Calculated properties

According to DFT-PBE, MgSiN2 (magnesium silicon nitride) in R3m has a cell volume V (hexagonal axes, Z = 3) of 132.8 Å³ and a volume per atom of 11.07 Å³. According to r²SCAN+rVV10, SrGe5(P2Se6)3 in Pc has a cell volume V (Z = 2) of 1527 Å³. According to DFT-r2SCAN, NiPt3Co4 in C222 has a cell volume V of 203.8 Å³ and a number of atoms in the cell of 16. According to DFT-PBE, ordered Sn0.75Si0.25Se2 in Pmmm has a cell volume V of 326.6 Å³ and a number of atoms in the cell of 12. According to r²SCAN+D3(BJ), Br (elemental bromine) in P2_1/c has a cell volume V of 128.1 Å³ and a number of atoms in the cell of 4. According to DFT-r2SCAN, SnSbF5 in Cc has a cell volume V of 475.7 Å³, a number of atoms in the cell of 28 and a volume per atom of 16.99 Å³. According to PET-OMAD-S+D3(BJ) (machine-learned potential), wurtzite boron nitride has a cell volume V (Z = 2) of 23.25 Å³. At the rVV10 level, C8H4Cr2O8P2 in Cmce shows a cell volume V of 1341 Å³, a number of atoms in the cell of 96 and a volume per atom of 13.97 Å³. According to r²SCAN+D3(BJ), C2CuN2Se2 in C2/m has a cell volume V (Z = 2) of 247.6 Å³. At the r²SCAN+rVV10 level, NaAlTe2 in I-42d shows a cell volume V of 527.2 Å³ and a number of atoms in the cell of 16. At the DFT-PBE level, ordered Mg0.25Cd0.5Zn0.25Te in Cm shows a cell volume V (16 atoms) of 545.0 Å³. At the r²SCAN+U level, KAgUCl6 in P-31c shows a cell volume V of 572.8 Å³, a number of atoms in the cell of 18 and a volume per atom of 31.82 Å³. At the DFT-r2SCAN level, Ba2Au7Zn in P-4m2 shows a cell volume V (Z = 1) of 242.2 Å³. At the SevenNet-0 (machine-learned potential) level, Li2SnGeS4 in Cm (remark: doubtful: it relaxed to a cell whose proportions differ from the given one's by over 8%) shows a cell volume V of 355.0 Å³ and a number of formula units Z of 2. According to DFT-r2SCAN, InNbO3 in C2/m has a cell volume V (Z = 8) of 678.0 Å³. According to DFT-PBE, ScMn2SbO6 in R3 (remark: not the ground state) has a cell volume V (hexagonal axes) of 357.2 Å³ and a number of atoms in the cell of 30.